Computed values

r²SCAN predicts that Na$_{2}$HgSiS$_{3}$Se (Cm) has a cell volume V (16 atoms) of 374.0 Å³.
r²SCAN gives Zr$_{8}$GeSi$_{7}$ (P2$_{1}$/m) a unit cell volume of 569.6 Å³ and a number of formula units Z of 2.
r²SCAN gives dysprosium aluminate perovskite a conventional cell volume (20 atoms) of 202.8 Å³.
GGA-PBE gives tetragonal barium titanate (P4mm) a volume of the conventional unit cell (Z = 1) of 67.52 Å³.
HSE06+D3 predicts that Na2CdGe2S6 (Cc) has a volume of the unit cell (44 atoms) of 1007 Å³.
r²SCAN gives Cs$_{2}$Zn$_{2}$F$_{7}$ (Cmmm) a unit cell volume (22 atoms) of 390.5 Å³ and a volume per atom of 17.75 Å³.
r²SCAN gives Ta$_{2}$NbB$_{4}$ (P1) a unit-cell volume of 145.0 Å³, a number of atoms in the cell of 14 and a volume per atom of 10.35 Å³.
r2SCAN+rVV10 gives ScAlTa$_{2}$O$_{8}$ (P2/m) a cell volume V (12 atoms) of 132.0 Å³ and a volume per atom of 11.00 Å³.